First-principles data

Q: What does r²SCAN+rVV10 give for BaHfSe3 (No. 2)?
A: The elastic tensor component C11 is 109 GPa, the elastic tensor component C12 is 17.4 GPa, the elastic tensor component C13 is 24.7 GPa, the elastic tensor component C22 is 70.7 GPa, the elastic tensor component C23 is 19.6 GPa and the elastic tensor component C33 is 61.3 GPa.

Q: What does r2SCAN meta-GGA give for the (10-10) surface of Pt3Bi4Te2 (P31m) (12.2 Å film)?
A: The theoretical band-gap energy is 0.0 eV.

Task: estimate the r2SCAN meta-GGA result for the (010) surface of Ho3GaO6 (Cmc21) (ending in 2 O over O).
Answer: Δz of surface O (positive away from the slab center) -0.42 Å

Task: estimate the r2SCAN meta-GGA result for Ca2RhCu3 (No. 166).
Answer: ρλ along the worst axis 18.4 ×10⁻¹⁶ Ω m²

Task: estimate the r2SCAN meta-GGA result for BaCa2IrO5 (No. 71).
Answer: PDOS(EF) of barium 5d orbitals per eV per atom of Ba 0.035, PDOS(EF) of calcium 3d orbitals per eV per atom of Ca 0.019, PDOS(EF) of iridium 5d orbitals per eV per atom of Ir 1.08 and PDOS(EF) of oxygen 2p orbitals per eV per atom of O 0.13

Task: estimate the r2SCAN meta-GGA result for In2NP (Pmm2).
Answer: formation energy from the elements -0.1 eV atom⁻¹

Q: What does HSE06 hybrid DFT give for RbPSe2S (Immm)?
A: The theoretical direct band gap is 2.02 eV and the theoretical SOC-corrected band gap is 1.99 eV.

Task: estimate the GGA-PBEsol result for Sc2ZrAl6 (No. 191).
Answer: minimum optical phonon frequency ω_min at the Γ point (imaginary modes negative) 140.3 cm⁻¹, phonon-induced electrical resistivity parallel to the basal plane at 300 K 31.59 micro-ohm cm, phonon-limited resistivity along the c axis at 300 K 7.656 micro-ohm cm, EPC constant λ 0.215 and electron mean free path λ (300 K) 11.23 nm

Task: estimate the r2SCAN meta-GGA result for ZrTa3N6 (P21/m).
Answer: area-averaged γ of the equilibrium crystal shape (ECS) 1.99 J/m^2, largest {hkl} Wulff area fraction 25 %, particle flatness (Wulff model) 1.05, degree of elongation of the equilibrium particle shape 1.01 and formation energy of a 5 nm nanoparticle -1.195 eV atom⁻¹

Q: What does r²SCAN + SOC give for negative charge carriers (e⁻) in RbSr4(BO3)3 (No. 40)?
A: The maximum S²σ/τ at 300 K is 2.9 ×10¹⁰ W/(m K² s), the maximum S²σ/τ at 600 K is 8.0 ×10¹⁰ W/(m K² s) and the maximum S²σ/τ at 900 K is 14 ×10¹⁰ W/(m K² s).

Q: What does r²SCAN shifted to the HSE06 gap + SOC give for TlAlI4 (No. 14)?
A: The long-wavelength refractive index is 2.10, the ion-clamped dielectric constant is 4.41, the 589 nm refractive index is 2.20, the Δn (long-wavelength limit) is 0.020, the Δn(589 nm) is 0.024 and the Abbe coefficient is 16.

Task: estimate the r2SCAN meta-GGA result for Mg2Pt2In (No. 71).
Answer: bare conduction-electron plasma energy Ep 6.40 eV, lowest principal unscreened plasma frequency 4.87 eV, lowest plasmon excitation energy 12.29 eV, localised surface plasmon Q factor (−ε1/ε2) for 633 nm light 0.46 and solar absorptance αs (opaque) 36 %

Task: estimate the r²SCAN+rVV10 result for La4BiPS2 (P2/m).
Answer: Re εr at 633 nm wavelength 6.5 and imaginary dielectric function ε2(633 nm) 4.3

Q: What does r²SCAN+U give for Mg2ScMoO6 (P1)?
A: The E above hull is 50 meV/atom and the crystal density is 4.36 g/cc.

Q: What does PET-OMat-S (machine-learned potential) give for CsHgInCl6 (No. 149)?
A: The minimum optical phonon frequency ω_min at the Γ point (imaginary modes negative) is 35.06 cm⁻¹.

Q: What does r²SCAN+rVV10 give for TlSb3F18 (P-3)?
A: The mean force-constant self-term for Tl is 252 N/m, the mean force-constant self-term for Sb is 786 N/m and the mean force-constant self-term for F is 165 N/m.

Task: estimate the r2SCAN meta-GGA result for PuMn2Si2 (No. 139).
Answer: average Bader charge of Pu 1.32 e, average Bader charge of Mn 0.32 e and average Bader charge of Si -0.98 e

Q: What does r2SCAN meta-GGA give for Ca2Ni4ZnGa3 (No. 115)?
A: The Ni 3d orbital occupancy per atom is 9.0, the centroid of the occupied Ni 3d PDOS (EF = 0) is -1.87 eV, the Zn 3d orbital occupancy per atom is 10, the centroid of the occupied Zn 3d PDOS (EF = 0) is -7.35 eV, the Ga 4s orbital occupancy per atom is 1.5 and the centroid of the occupied Ga 4s PDOS (EF = 0) is -6.74 eV.

Task: estimate the r²SCAN+rVV10 result for Cu2OF2 (No. 70).
Answer: volume per atom 14 Å³/atom

Q: What does r2SCAN meta-GGA give for CaCo3O6 (No. 63) (remark: the magnetic order is undecided)?
A: The magnetic moment is 0.0 μ_B/atom.

Q: What does HSE06, on the structure from r²SCAN+rVV10, of the electrons alone, at long wavelengths give for BaSn2O3 (No. 63)?
A: The birefringence Δn calculated with HSE06 is 0.039 and the HSE06 refractive index is 2.174.

Task: estimate the r²SCAN+rVV10 result for tetragonal AgAlS2(110) covered by cubic Si(110) (remark: this method missed its lab check).
Answer: hole barrier from Si into AgAlS2 1.45 eV and electron barrier from AgAlS2 into Si -0.33 eV

Q: What does r²SCAN+rVV10 give for amorphous Si74B26 oxide (remark: a learned potential made the glass; the cells have voids)?
A: The harmonic specific heat at 500 K is 1.02 J g⁻¹ K⁻¹ and the harmonic specific heat at 600 K is 1.09 J g⁻¹ K⁻¹.

Q: What does r2SCAN meta-GGA give for Pt2AuZn6 (No. 71)?
A: The imaginary part of the interband dielectric function at 0.5 eV is 30, the imaginary part of the interband dielectric function at 0.75 eV is 31, the imaginary part of the interband dielectric function at 1 eV is 31, the imaginary part of the interband dielectric function at 1.25 eV is 25, the imaginary part of the interband dielectric function at 1.5 eV is 21 and the imaginary part of the interband dielectric function at 2 eV is 15.

Task: estimate the r²SCAN+rVV10 result for Sr3InO (No. 12).
Answer: magnetic moment on the indium atom 0.04 μB

Q: What does GGA-PBEsol give for a slab model of the (100) surface of HfPd2Au6 (ca. 12 Å thick, in the ordered crystal's own setting, outermost Au sites occupied by Hg)?
A: The avg. NN distance rNN is 2.821 Å, the thickness d from the bottommost to the topmost atom is 11.01 Å and the first-neighbor distance from a substitutional site to the film's host atoms is 2.852 Å.

Q: What does HSE06 hybrid DFT give for Li4BaCu3F12 (No. 204)?
A: The theoretical band-gap energy is 5.6 eV.

Task: estimate the r2SCAN meta-GGA result for a (211)-oriented Nb2NiSi2 surface (No. 127) (spin polarisation off).
Answer: work function 4.5 eV

Q: What does r²SCAN+U shifted to the HSE06 gap give for Mo2O2(PO4)(P2O7) (P-1)?
A: The theoretical E_onset − Eg is 0.01 eV, the direct absorption edge (α = 10 μm⁻¹) is 3.52 eV, the direct optical absorption coefficient α at λ = 589 nm is 0.034 per μm and the maximum theoretical PV efficiency for a 0.5-micrometer-thick absorber (direct absorption only) is 9.3 %.

Task: estimate the r²SCAN shifted to the HSE06 gap result for ScB12H12 (No. 15).
Answer: refractive index n for 589 nm light polarised almost normal to the a–b plane 1.86, refractive index nb at 589 nm 1.92 and index of refraction at 8° to the a-axis for a wavelength of 589 nm 1.94

Task: estimate the r2SCAN meta-GGA result for LaAgSn2 (Cmcm).
Answer: nearest-neighbour Ag–Sn distance 2.75 Å, shortest Sn–Sn distance 2.78 Å and nearest-neighbour La–Sn distance 3.55 Å

Q: What does HSE06 hybrid DFT give for a slab model of the (100) surface of FePt2Ni (thickness: approx. 9 Å)?
A: The theoretical band-gap energy is 0.0 eV.